Simulation summary

compound, symmetry, system, functional, formation energy [eV per atom], experimental value
potassium molybdate, C2/m, -, DFT (r2SCAN), -2.28, formation enthalpy -2.219 eV/atom (298 K)
InPtGe, P4/nmm, -, r2SCAN+rVV10, -0.45, -
Hf5ZrRu4, P4/mmm, -, DFT (r2SCAN), -0.67, -
Sc8RuAg2, C2/m, -, DFT (r2SCAN), -0.25, -
VAu3O4, I-42m, -, DFT (PBEsol), -0.58, -
Zn2Pt4La3, C2/m, -, DFT (r2SCAN), -1.05, -
BaPt(CN)4·4H2O, C2/c, -, r2SCAN+rVV10, -0.72, -
Lu4Sb2BiAs, R-3m, "(1,1) superlattice", DFT (r2SCAN), -1.25, -
Na5Hg2, Ibam, -, DFT (r2SCAN), -0.17, Na5Hg2 (phase not stated): formation enthalpy -93.8 kJ/mol
VMo2O6, P42/mnm, -, r2SCAN+rVV10, -2.31, -
CsLiBaF4, Cmcm, -, DFT (r2SCAN), -3.47, -
BiCuS2, I-42d, -, PET-OMAD-S (machine-learned potential), -0.22, "BiCuS2 (Pnma): formation enthalpy -138.2 kJ/mol (298 K, EMF)"
PdRhYCa, P4mm, -, DFT (r2SCAN), -0.73, -
strontium thiogallate, Fddd, -, vdW-DF2, -1.27, -
HfIn2MgO6, R-3, -, DFT (PBEsol), -2.41, -
GaIrMn, Pnma, -, DFT (r2SCAN), -0.47, -
Ti2Te3Se, Pm, -, r2SCAN+rVV10, -0.95, -
FeNdCa2O6, Pc, -, DFT (r2SCAN), -2.72, -
BaCaSiS4, P21/m, -, r2SCAN+rVV10, -1.85, -
Ca3Mg2, P4/mbm, -, DFT (r2SCAN), -0.03, -
Cu2ZnGeSe4, I-4, -, DFT (LDA), -0.34, -
Ca4Ir0.5Pd0.5O6, R-3c, chemically disordered alloy, DFT (r2SCAN), -2.57, -
CdAg2SiTe4, I-42m, -, r2SCANh, -0.26, -
Ge3Se2Te, C2/c, -, DFT (PBEsol), -0.17, -